DFT results

Fr3Na2F5 (I4/mmm, tetragonal) by r2SCAN -> electron DOS mass mde 0.38 m₀, effective DOS Nc (T = 300 K) 5.9e+18 cm^-3, CB1–CB2 separation 0.98 eV, mh* 2.0 m₀, hole density-of-states effective mass 6.2 m₀, valence band effective density of states Nv at 300 K 3.9e+20 cm^-3
Cs2PtI4Br2 (I4/mmm, tetragonal) by r2SCAN+rVV10 -> electron DOS mass mde 0.72 m₀, effective DOS Nc (T = 300 K) 1.5e+19 cm^-3, CB1–CB2 separation 1.01 eV, mh* 0.81 m₀, hole density-of-states effective mass 1.7 m₀, valence band effective density of states Nv at 300 K 5.7e+19 cm^-3
Fr2KBr3 (P-3m1, trigonal) by r2SCAN+rVV10 -> electron DOS mass mde 0.35 m₀, effective DOS Nc (T = 300 K) 5.3e+18 cm^-3, CB1–CB2 separation 1.26 eV, mh* 5.0 m₀, hole density-of-states effective mass 12 m₀, valence band effective density of states Nv at 300 K 1e+21 cm^-3
YAuTe2 (R3m) by r2SCAN+rVV10 -> electron DOS mass mde 1.1 m₀, effective DOS Nc (T = 300 K) 3e+19 cm^-3, CB1–CB2 separation 1.21 eV, mh* 0.44 m₀, hole density-of-states effective mass 0.97 m₀, valence band effective density of states Nv at 300 K 2.4e+19 cm^-3
AcFe3(BO3)4 (R32, rhombohedral) by r2SCAN+U -> electron DOS mass mde 27 m₀, effective DOS Nc (T = 300 K) 3.5e+21 cm^-3, splitting between the lowest CB and the next like-spin CB 0.00 eV, mh* 3.0 m₀, hole density-of-states effective mass 3.0 m₀, valence band effective density of states Nv at 300 K 1.3e+20 cm^-3
NbHS2 (R3m) by r2SCAN+rVV10 -> electron DOS mass mde 2.5 m₀, effective DOS Nc (T = 300 K) 9.9e+19 cm^-3, CB1–CB2 separation 0.63 eV, mh* 0.94 m₀, hole density-of-states effective mass 3.2 m₀, valence band effective density of states Nv at 300 K 1.4e+20 cm^-3
CaMgSnO4 (Imma, orthorhombic) by r2SCAN -> electron DOS mass mde 0.37 m₀, effective DOS Nc (T = 300 K) 5.5e+18 cm^-3, CB1–CB2 separation 2.42 eV, mh* 2.7 m₀, hole density-of-states effective mass 3.0 m₀, valence band effective density of states Nv at 300 K 1.3e+20 cm^-3
CsNaSnO3 (Cmcm, orthorhombic) by r2SCAN -> electron DOS mass mde 0.40 m₀, effective DOS Nc (T = 300 K) 6.3e+18 cm^-3, CB1–CB2 separation 2.67 eV, mh* 2.0 m₀, hole density-of-states effective mass 7.8 m₀, valence band effective density of states Nv at 300 K 5.5e+20 cm^-3
CsBi2CuS4 (Cmc21, orthorhombic) by r2SCAN+rVV10 -> electron DOS mass mde 0.80 m₀, effective DOS Nc (T = 300 K) 1.8e+19 cm^-3, CB1–CB2 separation 0.00 eV, mh* 1.7 m₀, hole density-of-states effective mass 2.9 m₀, valence band effective density of states Nv at 300 K 1.2e+20 cm^-3
KPbTbBr6 (P-31c, trigonal) by r2SCAN+rVV10 -> electron DOS mass mde 4.8 m₀, effective DOS Nc (T = 300 K) 2.6e+20 cm^-3, CB1–CB2 separation 0.00 eV, mh* 6.0 m₀, hole density-of-states effective mass 11 m₀, valence band effective density of states Nv at 300 K 8.7e+20 cm^-3
Li3BN2 (P21/c, monoclinic) by r2SCAN -> electron DOS mass mde 0.81 m₀, effective DOS Nc (T = 300 K) 1.8e+19 cm^-3, CB1–CB2 separation 0.24 eV, mh* 2.5 m₀, hole density-of-states effective mass 3.3 m₀, valence band effective density of states Nv at 300 K 1.5e+20 cm^-3
layered perovskite NaLaTiO4 by r2SCAN -> electron DOS mass mde 2.5 m₀, effective DOS Nc (T = 300 K) 9.9e+19 cm^-3, CB1–CB2 separation 0.00 eV, mh* 6.7 m₀, hole density-of-states effective mass 14 m₀, valence band effective density of states Nv at 300 K 1.3e+21 cm^-3
La2Cu2O5 (Pbam) by r2SCAN -> electron DOS mass mde 2.9 m₀, effective DOS Nc (T = 300 K) 1.2e+20 cm^-3, splitting between the lowest CB and the next like-spin CB 0.00 eV, mh* 2.8 m₀, hole density-of-states effective mass 6.3 m₀, valence band effective density of states Nv at 300 K 4e+20 cm^-3
Sn3(PO4)F3 (R3, rhombohedral) by r2SCAN -> electron DOS mass mde 4.5 m₀, effective DOS Nc (T = 300 K) 2.4e+20 cm^-3, CB1–CB2 separation 0.01 eV, mh* 3.8 m₀, hole density-of-states effective mass 7.1 m₀, valence band effective density of states Nv at 300 K 4.8e+20 cm^-3
Na2SnGeO4 (Pmn21, orthorhombic) by r2SCAN -> electron DOS mass mde 1.2 m₀, effective DOS Nc (T = 300 K) 3.2e+19 cm^-3, CB1–CB2 separation 0.00 eV, mh* 0.98 m₀, hole density-of-states effective mass 5.2 m₀, valence band effective density of states Nv at 300 K 3e+20 cm^-3
KRaGdWO6 (F-43m, cubic) by r2SCAN -> electron DOS mass mde 1.3 m₀, effective DOS Nc (T = 300 K) 3.9e+19 cm^-3, splitting between the lowest CB and the next like-spin CB 0.77 eV, energy separation to the opposite-spin conduction band minimum 0.15 eV, mh* 3.1 m₀, hole density-of-states effective mass 9.9 m₀
SbO2F (C2/c, monoclinic) by r2SCAN -> electron DOS mass mde 0.53 m₀, effective DOS Nc (T = 300 K) 9.7e+18 cm^-3, CB1–CB2 separation 4.15 eV, mh* 7.7 m₀, hole density-of-states effective mass 15 m₀, valence band effective density of states Nv at 300 K 1.5e+21 cm^-3
TlSmGeS4 (P21/m) by r2SCAN+rVV10 -> electron DOS mass mde 0.92 m₀, effective DOS Nc (T = 300 K) 2.2e+19 cm^-3, CB1–CB2 separation 0.39 eV, mh* 1.1 m₀, hole density-of-states effective mass 1.7 m₀, valence band effective density of states Nv at 300 K 5.6e+19 cm^-3
HoAl3C3 (P63/mmc) by r2SCAN -> electron DOS mass mde 0.83 m₀, effective DOS Nc (T = 300 K) 1.9e+19 cm^-3, CB1–CB2 separation 0.17 eV, mh* 0.36 m₀, hole density-of-states effective mass 0.52 m₀, valence band effective density of states Nv at 300 K 9.5e+18 cm^-3
In3CrF6 (Fm-3m) by r2SCAN+U -> electron DOS mass mde 1.7 m₀, effective DOS Nc (T = 300 K) 5.3e+19 cm^-3, splitting between the lowest CB and the next like-spin CB 0.28 eV, mh* 2.7 m₀, hole density-of-states effective mass 5.5 m₀, valence band effective density of states Nv at 300 K 3.3e+20 cm^-3
rock-salt MnTe by r2SCAN+rVV10 -> electron DOS mass mde 0.67 m₀, effective DOS Nc (T = 300 K) 1.4e+19 cm^-3, splitting between the lowest CB and the next like-spin CB 0.41 eV, mh* 0.28 m₀, hole density-of-states effective mass 0.69 m₀, valence band effective density of states Nv at 300 K 1.4e+19 cm^-3; vs observed: MnTe (hexagonal, P63/mmc): hole mass = 0.47 m_e (5e+19 carriers per cm³, 77 to 240 K, p-type, from thermopower)
elpasolite Rb2NaBiF6 by r2SCAN -> electron DOS mass mde 6.8 m₀, effective DOS Nc (T = 300 K) 4.5e+20 cm^-3, CB1–CB2 separation 0.28 eV, mh* 6.5 m₀, hole density-of-states effective mass 17 m₀, valence band effective density of states Nv at 300 K 1.8e+21 cm^-3
Rb3Fe2S4 (Pnma, orthorhombic) by r2SCAN+rVV10 -> electron DOS mass mde 15 m₀, effective DOS Nc (T = 300 K) 1.5e+21 cm^-3, splitting between the lowest CB and the next like-spin CB 0.00 eV, hole density-of-states effective mass 18 m₀, valence band effective density of states Nv at 300 K 1.9e+21 cm^-3, splitting between the top valence band and the next same-spin band 0.00 eV
NbPCl10 (P-1, triclinic) by r2SCAN+rVV10 -> electron DOS mass mde 3.5 m₀, effective DOS Nc (T = 300 K) 1.6e+20 cm^-3, CB1–CB2 separation 0.00 eV, mh* 5.2 m₀, hole density-of-states effective mass 5.7 m₀, valence band effective density of states Nv at 300 K 3.4e+20 cm^-3
FrRb2PtO4 (Immm, orthorhombic) by r2SCAN -> electron DOS mass mde 18 m₀, effective DOS Nc (T = 300 K) 2e+21 cm^-3, splitting between the lowest CB and the next like-spin CB 0.00 eV, mh* 23 m₀, hole density-of-states effective mass 18 m₀, valence band effective density of states Nv at 300 K 1.9e+21 cm^-3
K4(H3PO4)(HSO4)2(SO4) (P1, triclinic) by r2SCAN -> electron DOS mass mde 0.55 m₀, effective DOS Nc (T = 300 K) 1e+19 cm^-3, CB1–CB2 separation 2.19 eV, hole density-of-states effective mass 35 m₀, valence band effective density of states Nv at 300 K 5.2e+21 cm^-3, energy offset between the first and second valence bands 0.01 eV
Rb2KNpSe4 (P2/m) by r2SCAN+rVV10 -> electron DOS mass mde 3.7 m₀, effective DOS Nc (T = 300 K) 1.8e+20 cm^-3, splitting between the lowest CB and the next like-spin CB 0.08 eV, mh* 4.3 m₀, hole density-of-states effective mass 4.8 m₀, valence band effective density of states Nv at 300 K 2.6e+20 cm^-3
CaCuF4 (I41/a, tetragonal) by r2SCAN -> electron DOS mass mde 41 m₀, effective DOS Nc (T = 300 K) 6.5e+21 cm^-3, splitting between the lowest CB and the next like-spin CB 3.28 eV, hole density-of-states effective mass 48 m₀, valence band effective density of states Nv at 300 K 8.4e+21 cm^-3, splitting between the top valence band and the next same-spin band 0.00 eV
CdS (I4/m, tetragonal) by r2SCAN+rVV10 -> electron DOS mass mde 0.21 m₀, effective DOS Nc (T = 300 K) 2.5e+18 cm^-3, CB1–CB2 separation 2.18 eV, mh* 0.83 m₀, hole density-of-states effective mass 1.3 m₀, valence band effective density of states Nv at 300 K 3.6e+19 cm^-3; vs observed: CdS (phase not stated): hole mass = 0.8 m_e (weighted average)
Ag5PSe4Cl2 (Amm2, orthorhombic) by r2SCAN -> electron DOS mass mde 0.21 m₀, effective DOS Nc (T = 300 K) 2.5e+18 cm^-3, CB1–CB2 separation 1.27 eV, mh* 1.1 m₀, hole density-of-states effective mass 2.6 m₀, valence band effective density of states Nv at 300 K 1.1e+20 cm^-3
K3Ac2PuO6 (C2/m, monoclinic) by r2SCAN -> electron DOS mass mde 0.80 m₀, effective DOS Nc (T = 300 K) 1.8e+19 cm^-3, splitting between the lowest CB and the next like-spin CB 0.06 eV, hole density-of-states effective mass 23 m₀, valence band effective density of states Nv at 300 K 2.8e+21 cm^-3, splitting between the top valence band and the next same-spin band 0.10 eV
Li3ErY2Se6 (C2/m) by r2SCAN -> electron DOS mass mde 1.2 m₀, effective DOS Nc (T = 300 K) 3.3e+19 cm^-3, CB1–CB2 separation 0.54 eV, mh* 0.77 m₀, hole density-of-states effective mass 2.1 m₀, valence band effective density of states Nv at 300 K 7.8e+19 cm^-3